Simulation summary

- Ca2RuIrGe2 [Ibam]: r²SCAN density of states at the Fermi level 0.54 per eV per atom
- monoclinic KFe₂PdBr₈ [Cm]: r2SCAN+U+rVV10 ΔEf -0.79 eV per atom
- monoclinic AuGeAs₂ [C2/m], at 10 GPa: GGA-PBEsol lowest ω_opt(Γ) (< 0 if imaginary) 57.41 1/cm
- orthorhombic Nb₅Cr [Cmmm]: r²SCAN fractional change in magnetic moment per fractional change in volume 3.80, bulk modulus 151 GPa
- Ni9GaAl2 [P4/mmm]: r²SCAN fractional change in magnetic moment per fractional change in volume 0.95, bulk modulus 203 GPa
- orthorhombic LaScSe₂O₂ [Aea2]: MACE-MPA-0 (machine-learned potential) mean atomic volume 18.6 Å^3/atom
- tetragonal ZrTiAuIn [P4mm]: r²SCAN average interband ε₂ between 800 and 2500 nm 32
- SrNi2In5 [Immm]: r²SCAN theoretical bandgap 0.00 eV